At the vdW-DF3-opt1 level, SrMgBiH (No. 129) shows a volume of the conventional unit cell (8 atoms) of 186.0 Å³.
According to r²SCAN, GdYb3V4O16 (No. 21) has a unit cell volume of 627.8 Å³ and a number of atoms in the cell of 48.
According to GGA-PBEsol, tungsten (W) (No. 229) has a unit cell volume (2 atoms) of 31.45 Å³.
According to GGA-PBEsol, In4AlAs3Sb2 (No. 44) has a volume of the conventional unit cell of 590.2 Å³ and a number of atoms in the cell of 20.
At the r²SCAN level, tin triphosphide (SnP3) (No. 166) shows a volume of the unit cell (hexagonal axes, Z = 6) of 509.7 Å³ and a volume per atom of 21.24 Å³.
According to r²SCAN, Na2Hf3ZrN6 (Cm) has a volume of the unit cell of 304.1 Å³ and a number of formula units Z of 2.
According to GGA-PBE, TaW2N3 (No. 190) has a volume of the conventional unit cell (12 atoms) of 126.1 Å³.
According to r²SCAN, SrNiCu (No. 187) has a unit-cell volume (3 atoms) of 62.46 Å³.
According to SCAN, indium(I) iodide (InI) (No. 63) has a conventional cell volume of 303.5 Å³ and a number of formula units Z of 4.
At the HSE06+D3 level, CrB-type niobium monoboride shows a cell volume V (Z = 4) of 86.96 Å³.
At the LDA level, ZrTa3Si2Ge2Te4 (No. 42) shows a unit cell volume of 1004 Å³, a number of formula units Z of 4 and a volume per atom of 20.91 Å³.
At the GAM level, LiNbRuPb (No. 216) shows a cell volume V of 267.4 Å³ and a number of atoms in the cell of 16.
According to rev-vdW-DF2, Al4C2Ge (R3m) has a unit-cell volume (hexagonal axes) of 305.1 Å³ and a number of atoms in the cell of 21.
According to r²SCAN, RhNiCuAl3 (No. 63) has a cell volume (24 atoms) of 310.8 Å³.
According to GGA-PBEsol, Na2Fe2OSe2 (No. 139) has a conventional cell volume of 235.4 Å³ and a number of formula units Z of 2.
According to GGA-PBEsol, GaZn2SbSO5 (No. 1) has a conventional cell volume (Z = 1) of 122.5 Å³.